Computed values

Task: estimate the DFT (r2SCAN) result for Y3Cu8Al3 in Immm.
Answer: unit cell volume 455.8 Å³, number of atoms in the cell 28 and volume per atom 16.28 Å³

Q: What does hybrid DFT (HSE06) give for Ca26ThC27Se9 in P3m1, No. 156?
A: The conventional cell volume (Z = 1) is 1197 Å³ and the volume per atom is 19.00 Å³.

Task: estimate the DFT (r2SCAN) result for BaLuAgTe3 in Cmcm, No. 63.
Answer: unit cell volume 769.2 Å³ and number of atoms in the cell 24

Task: estimate the DFT (PBE) result for BeSO4 in Pc, No. 7.
Answer: volume of the unit cell 147.0 Å³, number of formula units Z 2 and volume per atom 12.25 Å³